DFT results

Task: estimate the the RPA on formation and cohesion (on r2SCAN's orbitals) result for zirconium nickel phosphide (Zr2NiP) [P21/m, no. 11] (remark: from hcp Zr).
Answer: formation energy by the RPA -1.04 eV per atom

Task: estimate the the RPA on formation and cohesion (on r2SCAN's orbitals) result for rock-salt CaTe [Fm-3m].
Answer: formation energy by the RPA -1.89 eV per atom and cohesive energy by the RPA 3.77 eV per atom
Measurements on it find a formation enthalpy of -272.1 kJ/mol, or -1.41 eV/atom and a cohesive energy of 662 kJ/mol (heats of formation).